1. Cd4SSe3 [P-4m2]: DFT-PBEsol lowest Γ-point phonon frequency excluding acoustic modes (imaginary reported as negative) 37.80 cm⁻¹, lattice thermal conductivity (κ_xx + κ_yy + κ_zz)/3 at room temperature 7.879 W/m-K, in-plane (⊥ c) lattice thermal conductivity at room temperature 8.010 W/m-K, c-axis lattice thermal conductivity at room temperature 7.618 W/m-K, isotopically pure lattice thermal conductivity κ_pure at room temperature, averaged over x, y and z 8.092 W/m-K
2. NiSc2O [R3m, #160]: DFT-r2SCAN volume 13.9 Å3/atom
3. In5NAs4 [Imm2, #44]: PET-OMat-S (machine-learned potential) lowest Γ-point phonon frequency excluding acoustic modes (imaginary reported as negative) 42.31 cm⁻¹
4. Cu8GaAl2 [P-1], (100) surface, 3.5 Å film: DFT-PBEsol workfunction 4.40 eV